Simulation summary

- ThTa2O4N2 (C2/m): vdW-DF3-opt2 unit-cell volume 247.3 Å³, number of formula units Z 2, volume per atom 13.74 Å³
- TaNbMo2C3 (R3m): PET-MAD-S 1.6 (machine-learned potential) unit-cell volume (hexagonal axes, 21 atoms) 247.4 Å³
- MoNiSi (F-43m): GGA-PBE unit-cell volume 175.9 Å³, number of atoms in the cell 12
- MnPd4Ni3 (I4/mmm): GGA-PBEsol unit-cell volume (16 atoms) 206.7 Å³
- In2Al3BN6 (Cm): GGA-PBEsol unit-cell volume (Z = 2) 265.5 Å³
- BaPbTe2 (R3m): r²SCAN unit-cell volume (hexagonal axes, Z = 3) 473.1 Å³
- Cs2PaF6 (Cmcm): r²SCAN unit-cell volume (Z = 4) 721.8 Å³
- CrVO3 (R32): r²SCAN+U unit-cell volume (hexagonal axes, 30 atoms) 298.5 Å³